Computed values

PtAl3 intermetallic [P4/mmm, #123] by EAM (force field) -> cell volume V (4 atoms) 62.40 Å³
lithium hafnium nitride LiHf2N3 [P-3m1, #164] by PET-OMAD-S (machine-learned potential) -> volume of the unit cell 67.58 Å³, number of formula units Z 1
Ti5W3B4N4 [Amm2, #38] by DFT (r2SCAN) -> conventional cell volume (32 atoms) 319.4 Å³
terbium yttrium nitride Tb4YN3 [R3m, #160] by DFT (r2SCAN) -> volume of the conventional unit cell (hexagonal axes, Z = 3) 468.2 Å³, volume per atom 19.51 Å³
platinum palladium phosphide PtPd3P [C2/m, #12] by optB86b-vdW -> cell volume V (20 atoms) 303.1 Å³, volume per atom 15.16 Å³
B2 plutonium monoselenide by MS0 -> volume of the unit cell (Z = 1) 44.24 Å³
Ir2PtNiGe4 [Pm] by DFT-PBEsol -> cell volume 121.2 Å³, number of atoms in the cell 8
Mn2Co2SiGe [P-6m2, #187] by DFT-PBEsol -> unit cell volume 68.29 Å³, number of formula units Z 1
SnSi3Ge4 [P-43m, #215] by DFT (r2SCAN) -> volume of the unit cell 183.9 Å³, number of atoms in the cell 8
stannite CZTSe by r²SCAN+D3(BJ) -> cell volume V 363.2 Å³, number of atoms in the cell 16
beryllium aluminum boride BeAlB [P-3m1, #164] by DFT (r2SCAN) -> unit-cell volume (Z = 6) 183.1 Å³
cubic vacancy-ordered double perovskite rubidium hexaiodostannate by DFT-PBEsol -> unit cell volume 1505 Å³, number of formula units Z 4, volume per atom 41.80 Å³
CaSiP2 [I-42d] by DFT (r2SCAN) -> unit-cell volume (16 atoms) 346.4 Å³
In5Ga2PAs6 [R3m, #160] by GFN1-xTB (tight binding) -> unit cell volume (hexagonal axes, Z = 3) 1096 Å³
GeSbBr8 [P-1] by r²SCAN+rVV10 -> volume of the conventional unit cell (80 atoms) 2745 Å³
Ga2TeS2 [I41md] by DFT (r2SCAN) -> cell volume 521.4 Å³, number of formula units Z 4